{"compound": "Zn4Se3Te", "space_group": "Amm2", "system": "neutral Zn-on-Te antisite, 32-atom cell", "method": "HSE06", "theoretical widest gap in the density of states around EF [eV]": 0.793, "theoretical energy gap between occupied and unoccupied states [eV]": 0.000, "total spin moment ms of the cell [μ_B]": 2, "maximum site-projected spin moment [μ_B]": 0.222}
{"compound": "Ir2ZnB2", "space_group": "I4/mmm", "method": "HSE06 + spin-orbit coupling", "number density of carriers of each sign without doping at 300 K [cm⁻³]": 2.6e+20, "number density of carriers of each sign without doping at 600 K [cm⁻³]": 3.6e+20, "number density of carriers of each sign without doping at 900 K [cm⁻³]": 5.1e+20}
{"compound": "tetragonal CdGeAs2(101)/tetragonal MgSiAs2(101) interface, lattice match 2", "method": "r2SCAN+rVV10 with HSE06 band edges", "remark": "not checked against measurements", "VBM of the film relative to the substrate [eV]": 0.64, "CBM of the film relative to the substrate [eV]": -0.67}
{"compound": "Ca2GdO3", "space_group": "C2/m", "method": "HSE06", "maximum site-projected spin moment [μ_B]": 7.046}
{"compound": "Ca2SnSe4", "space_group": "Pnma", "method": "r2SCAN+rVV10", "Vzz(Sn) [×10²¹ V/m²]": -2.75, "EFG asymmetry (Sn)": 0.32}
{"compound": "Sr2ZnAs2", "space_group": "Ibam", "method": "HSE06", "theoretical electronic band gap [eV]": 1.1}
{"compound": "ZnTeO3", "space_group": "P21/c", "method": "r2SCAN", "Vzz(Zn) [×10²¹ V/m²]": 6.35, "EFG asymmetry (Zn)": 0.57, "magnitude of CQ(Zn) [MHz]": 18.7, "maximum zinc nuclear quadrupole resonance (NQR) frequency [MHz]": 5.32, "Vzz(Te) [×10²¹ V/m²]": -46.6, "EFG asymmetry (Te)": 0.31}
{"compound": "CaAu3BiF2", "space_group": "P21/m", "method": "r2SCAN", "E_f [eV per atom]": -1.8}
{"compound": "Zr6SnO2F22", "space_group": "P63mc", "method": "r2SCAN", "m*_DOS (electrons) [m_e]": 24, "300 K effective density of conduction-band states NC [cm⁻³]": 2.9e+21, "energy separation to the next conduction band [eV]": 0.00, "effective mass (holes) [m_e]": 21, "valence band DOS mass [m_e]": 20, "effective valence band density of states (300 K) [cm⁻³]": 2.3e+21}
{"compound": "KSnVO5", "space_group": "C2/c", "method": "r2SCAN", "E above hull [meV atom⁻¹]": 33, "atomisation energy per atom [eV per atom]": 5.13, "density ρ [g/cm^3]": 4.22, "formation energy with SOC [eV per atom]": -2.254}
{"compound": "Pa2VO6", "space_group": "Pnnm", "method": "r2SCAN", "Curie-Weiss temperature θCW [K]": 20}
{"compound": "V5Ge3", "space_group": "I4/mcm", "method": "r2SCAN", "mean V Bader volume [Å^3]": 11.3, "mean Ge Bader volume [Å^3]": 18.2}
{"compound": "BaSr2CaIn4", "space_group": "R-3m", "method": "r2SCAN", "free-carrier plasma frequency [eV]": 3.96, "root-mean-square Fermi velocity [×10⁵ m/s]": 6.33, "ρ0 × λ [×10⁻¹⁶ Ω m²]": 21.7, "min. plasma freq. [eV]": 3.93, "plasma frequency along the direction where it is highest [eV]": 4.03, "ρλ product along the best axis [×10⁻¹⁶ Ω m²]": 21.3}
{"compound": "wurtzite AlN", "space_group": "P63mc", "system": "H interstitial defect (H_i)", "method": "HSE06", "M_tot (q = +1) [μ_B]": 0, "M_tot (q = -1) [μ_B]": 0}
{"compound": "YNi3Ga2", "space_group": "Cmmm", "method": "r2SCAN", "real part of the relative permittivity at 633 nm": -6.3, "Im(ε) at 633 nm": 13}
{"compound": "MgAg2Zn10", "space_group": "Fmmm", "method": "r2SCAN", "elastic tensor component C44 [GPa]": 55.9, "elastic tensor component C55 [GPa]": 9.9, "elastic tensor component C66 [GPa]": 34.6}